{"compound": "ScSmS3", "space_group": "Pnma, No. 62", "system": "carriers: electrons, per-atom: 0.1", "method": "r²SCAN", "superconducting temperature with 0.1 electrons per atom in r2SCAN [K]": 0.0, "superconducting temperature by anisotropic theory with 0.1 electrons per atom in r2SCAN [K]": 0.0, "electron-phonon coupling λ with 0.1 electrons per atom in r2SCAN": 0.24, "logarithmic mean energy of the phonons that couple with 0.1 electrons per atom in r2SCAN [meV]": 18.2}